Computed values

According to band alignment in G0W0 (on r2SCAN's bands), the (201) monoclinic ScSeS surface (C2/m) has a surface quasiparticle ionisation energy (IE) from G_0W_0 of 7.47 eV and an EA (G0W0, most stable surface) of 5.46 eV.
At the band alignment in G0W0 (on r2SCAN's bands) level, the (001) orthorhombic BiInTe surface (Pnma) shows a surface quasiparticle ionisation energy (IE) from G_0W_0 of 5.46 eV, a depth of the G0W0 quasiparticle conduction band edge below the vacuum level of 4.89 eV, a G0W0 valence band offset (hole barrier) from CdTe at the most stable surface of -0.83 eV, a G0W0 limiting barrier height from CdTe of -0.83 eV and a G₀W₀ CBO vs. CdTe at the lowest-energy facet of -0.40 eV.